Calculated properties

Calculations on AlScCO (#166) with G0W0 from r²SCAN yield a calculated minimum direct band gap (G0W0+SOC) of 2.85 eV and a calculated E_g,dir − E_g (G0W0+SOC) of 1.31 eV.
Calculations on Zn3SeS2 (Cc) with G0W0 from r²SCAN (with r²SCAN's spin-orbit coupling added) yield a calculated minimum direct band gap (G0W0+SOC) of 3.26 eV and a calculated E_g,dir − E_g (G0W0+SOC) of 0.00 eV.
With G0W0 from r²SCAN (with r²SCAN's spin-orbit coupling added), we obtain for 2H-WSe₂ a calculated minimum direct band gap (G0W0+SOC) of 1.71 eV and a calculated E_g,dir − E_g (G0W0+SOC) of 0.32 eV.
With G0W0 from r²SCAN (with r²SCAN's spin-orbit coupling added), we obtain for NaYBeF6 (P21/m) a calculated minimum direct band gap (G0W0+SOC) of 11.92 eV and a calculated E_g,dir − E_g (G0W0+SOC) of 0.10 eV.
With G0W0 from r²SCAN (with r²SCAN's spin-orbit coupling added), we obtain for Sn₂Cd₂As₃P (#5) a calculated minimum direct band gap (G0W0+SOC) of 0.35 eV and a calculated E_g,dir − E_g (G0W0+SOC) of 0.00 eV.
Calculations on Mo₃Bi₂O₁₂ (#14) with G0W0 from r²SCAN (with r²SCAN's spin-orbit coupling added) yield a calculated minimum direct band gap (G0W0+SOC) of 4.39 eV and a calculated E_g,dir − E_g (G0W0+SOC) of 0.02 eV.